{"compound": "NiAs-type RhTe (10-10) on an orthorhombic Sr3GeO (100) substrate", "method": "r²SCAN+rVV10", "remark": "this method failed a lab check: work of separation", "work of separation [J/m²]": 1.33}
{"compound": "tetragonal Sr4P2O (101) on a cubic SrSe (100) substrate, fit 2", "method": "r²SCAN+rVV10", "work of separation [J/m²]": 0.727, "shortest distance across [Å]": 3.02, "interface dipole [eV]": -0.341}
{"compound": "AlB2-type YSi2 (10-10) on a tetragonal Fe2B (101) substrate", "method": "r²SCAN+rVV10", "work of separation [J/m²]": 3.68, "shortest distance across [Å]": 2.10, "contact potential [eV]": 0.415}
{"compound": "cubic YSe (100) on a tetragonal Cu2S (101) substrate", "method": "r²SCAN+rVV10", "remark": "this method failed a lab check: work of separation", "work of separation [J/m²]": 1.63}
{"compound": "P63/mmc Zr(10-10) on P42/nmc ZrO2(001)", "method": "r²SCAN+rVV10", "remark": "this method failed a lab check: work of separation", "work of separation [J/m²]": 2.58}
{"compound": "hexagonal BN (0001) on a tetragonal GeO2 (110) substrate", "method": "r²SCAN+rVV10", "work of separation [J/m²]": 0.34, "shortest distance across [Å]": 2.63, "interface dipole [eV]": -0.05}
{"compound": "fcc Ag (111) on a scheelite CaWO4 (101) substrate", "method": "r²SCAN+rVV10", "remark": "this method failed a lab check: work of separation", "work of separation [J/m²]": 0.571}
{"compound": "Pm-3m HoMg(100) on P213 ZrOS(100)", "method": "r²SCAN+rVV10", "remark": "this method failed a lab check: work of separation", "work of separation [J/m²]": 2.70}